AuAlBrI3 (P1, No. 1) by vdW-DF2 (remark: doubtful: this method may have relaxed the cell to another structure than the given one) -> cell volume 257.7 Å³, number of formula units Z 1, volume per atom 42.95 Å³
rutile titanium dioxide by DFT-PBEsol -> cell volume 62.11 Å³, number of formula units Z 2, volume per atom 10.35 Å³
ZrSeS (Pmn21, No. 31) by r2SCAN+rVV10 -> cell volume (12 atoms) 295.9 Å³, volume per atom 24.66 Å³
rock-salt titanium nitride (Fm-3m, No. 225) by r2SCAN+rVV10 -> cell volume 75.44 Å³, number of atoms in the cell 8
orthorhombic perovskite strontium plumbate by RPBE -> cell volume 317.4 Å³, number of formula units Z 4, volume per atom 15.87 Å³
Ga2Te2ClI (P2/m, No. 10) by PBE+D3(BJ) -> cell volume 374.2 Å³, number of formula units Z 2, volume per atom 31.19 Å³
In2NAs (P3m1) by MACE-MPA-0 (machine-learned potential) -> cell volume (4 atoms) 87.56 Å³
ZnCd3STe3 (P3m1, No. 156) by PET-OMat-S (machine-learned potential) -> cell volume (8 atoms) 257.5 Å³
MnNiCu2 (I4/mmm, No. 139) by SevenNet-0 (machine-learned potential) -> cell volume 97.09 Å³, number of formula units Z 2
BaPb2Sn3Te6 (C2/m) by r2SCAN+rVV10 -> cell volume (Z = 2) 829.7 Å³, volume per atom 34.57 Å³
AgZnPSe4 (I-4, No. 82) by r2SCAN+rVV10 -> cell volume 325.4 Å³, number of formula units Z 2, volume per atom 23.24 Å³
Y15MnO16(O2)8 (Cm, No. 8) by DFT-r2SCAN -> cell volume (Z = 2) 1217 Å³, volume per atom 12.68 Å³
CaGa2 (P63/mmc, No. 194) by PET-OMat-S (machine-learned potential) -> cell volume 129.4 Å³, number of formula units Z 2, volume per atom 21.57 Å³
NbPt2Se4Te2 (C2/m, No. 12) by DFT-PBEsol -> cell volume 413.6 Å³, number of formula units Z 2
KAuSe2 (P4/mbm, No. 127) by SevenNet-0 (machine-learned potential) -> cell volume 232.6 Å³, number of formula units Z 2
AlIn (Pmmn, No. 59) by DFT-PBEsol -> cell volume 89.29 Å³, number of atoms in the cell 4